Calculated properties

Crystal & Symmetry & Case & Theory & Remark & Energy difference ΔE with respect to the FM-initialised solution [meV per Mn atom] \\
\hline
Mn6ZrGe6 & P6/mmm & magnetic moments in a 120° arrangement & r²SCAN & doubtful & 80.98 \\